Calculated properties

crystal  space group  experiment  method  result
BiIrO₆Sn  P3̄1c  -  r²SCAN  Curie temperature 105 K; mean field temperature 140 K; Curie Weiss temperature 140 K; magnon bandwidth 53 meV
F₆ReTl  C2/m  -  r²SCAN  Curie temperature 6.1 K; mean field temperature 8.5 K; Curie Weiss temperature 8.5 K; magnon bandwidth 4.4 meV; spin wave stiffness 9.7 meV Å²; exchange stiffness 0.06 pJ/m
AlLa₂NiO₆  C2/m  -  r²SCAN+U  Curie temperature 23 K; mean field temperature 29 K; Curie Weiss temperature 29 K; magnon bandwidth 22 meV; spin wave stiffness 73 meV Å²; exchange stiffness 0.26 pJ/m
Bi₂InMnO₆  P1  -  r²SCAN+U  Curie temperature 18 K; mean field temperature 23 K; Curie Weiss temperature 23 K; magnon bandwidth 5.3 meV; spin wave stiffness 15 meV Å²; exchange stiffness 0.18 pJ/m
CrFeCo2  P4/mmm  -  r²SCAN  Curie temperature 1890 K; mean field temperature 2340 K; magnon bandwidth 747 meV
CuFe₄Ti₅  P4/mmm  -  r²SCAN  Curie temperature 490 K; mean field temperature 654 K; Curie Weiss temperature 616 K
manganese(III) fluoride  Pm3̄m  MnF3 (C2/c): Curie-Weiss temperature 8 K (Curie-Weiss fit 90 to 290 K, magnetic susceptibility)  r²SCAN  Curie temperature 679 K; mean field temperature 923 K; Curie Weiss temperature 923 K; magnon bandwidth 232 meV
MgO₂₀P₄V₄  P1  -  r²SCAN+U  Curie temperature 1.6 K; mean field temperature 4.0 K; Curie Weiss temperature 3.9 K; magnon bandwidth 3.3 meV
MoPt₉Sn₂  P4/mmm  -  r²SCAN  Curie temperature 192 K; magnon bandwidth 155 meV
Cu5Cr2O2(PO4)4  C2/m  -  r²SCAN+U  Curie temperature 24 K; mean field temperature 126 K; Curie Weiss temperature -88 K; magnon bandwidth 44 meV
BaS₂SeV  Amm2  -  r²SCAN  Curie temperature 362 K; mean field temperature 762 K; Curie Weiss temperature 762 K; magnon bandwidth 684 meV